DFT results

Calculations on CsTi3Bi5 [P6/mmm] with BLYP, Reuss's bound, as under hydrostatic pressure yield an incompressibility of 14 GPa.
Calculations on SrPb4Se5 [I4/m] (temperature: 600, bands: hse06, carriers: electrons, doping: 19) with AMSET without the carriers' screening of phonons (r²SCAN's bands fitted to HSE06's, with spin-orbit coupling) yield an AMSET-predicted Seebeck coefficient α at 600 K for 10¹⁹ cm⁻³ electron doping of -347 uV/K, a peak n-type thermoelectric power factor S²σ at 600 K from AMSET of 15.6 μW/(cm K²), a maximum n-type power factor along the best axis at 600 K (AMSET) of 25.5 μW/(cm K²), a thermoelectric power factor (PF) anisotropy ratio, best/worst axis, with electron doping optimised for the best axis (AMSET, T = 600 K) of 2.4 and a ZT at optimal n-type doping (T = 600 K, assumed κL) of 0.63.
With r2SCAN, we obtain for La3Ir2Cu2Ge4 [No. 71] a volume-normalised absorption cross-section of a small spherical particle in water over 400–700 nm of 16 μm²/μm³ and a volume-normalised absorption cross-section of a small spherical particle in water over 700–1350 nm of 5.8 μm²/μm³.
Calculations on Sr2Au4Ge3Sb [No. 115] with r2SCAN yield a wavelength of the dip in R(λ) of 580 nm and a reflectance at the dip of 42 %.
With PBEsol+U, we obtain for NaAlCr2O8 [No. 12] a theoretical E_gap of 2.47 eV.
With r²SCAN+rVV10, we obtain for Ca2Cu [No. 62] a partial DOS of Ca 3d states at EF per eV and Ca atom of 0.55 and a partial DOS of Cu 3d states at EF per eV and Cu atom of 0.051.
With PET-MAD-S 1.6 (machine-learned potential), we obtain for Hg5SSe3Te [No. 160] a formation energy from the elements of -0.23 eV/atom.
Calculations on the magnesium self-interstitial in high-pressure clinoenstatite (magnesium metasilicate) (growth conditions giving the lowest defect formation energy) with r²SCAN with HSE06 band edges (remark: further charges may be stable) yield a formation energy at the VBM for charge state +2 of -3.42 eV, a formation energy at the VBM for charge state +1 of 1.24 eV and a formation energy at the VBM for charge state 0 of 5.13 eV.
With r2SCAN, we obtain for Y6SnP3S2 [No. 12] a Drude plasma frequency of 3.15 eV, a Fermi velocity vF (rms) of 5.85 ×10⁵ m/s, a product of resistivity and mean free path of 31.5 ×10⁻¹⁶ Ω m², a ħω_p,min of 2.72 eV, a largest principal value of ωp of 3.57 eV and an electrical resistivity times electron mean free path (ρ·λ) for transport along the best axis of 24.0 ×10⁻¹⁶ Ω m².
Calculations on Hf3Nb [No. 63] with PBEsol (remark: doubtful) yield an electronic density of states near the Fermi level (within about 0.2 eV) of 0.990 states/eV per atom.
With r²SCAN + spin-orbit coupling, we obtain for Cd2OS [No. 8] a r²SCAN bandgap including SOC of 0.56 eV.
With r2SCAN, we obtain for a Co5Pd(10-10) slab [No. 164] (film thickness 13.1 Å) an electronic density of states near the Fermi level (within about 0.2 eV) of 0.814 states/eV per atom, a spin polarization P close to the Fermi level of -65.31 % and a largest on-site spin moment of 2.129 μ_B.
Calculations on amorphous SnTe9 with r²SCAN+rVV10 (remark: a learned potential made the glass) yield a mass density of 5.828 g/cm3, a Young's modulus of 18.951 GPa, a mean coordination number (MCN) of 2.532, a mean bond length ⟨d⟩ of 2.902 angstrom and an energy of formation from the elements of 0.065 eV/atom.
With r2SCAN, we obtain for Mn7In2O6 [No. 12] an electronic density of states near the Fermi level (within about 0.4 eV) of 0.376 states/eV per atom, a spin polarization P close to the Fermi level of 43.11 % and a largest on-site spin moment of 4.054 μ_B.
With r2SCAN, we obtain for CuAgB2S4 [No. 82] (under biaxial strain of +1.2% in the (100) plane) a lowest ω_opt(Γ) (< 0 if imaginary) of 64.37 cm-1.
Calculations on V4NiGaC2 [No. 187] with r2SCAN (remark: doubtful: two programs disagree under PBEsol) yield an Im(ñ) at 589 nm of 3.345.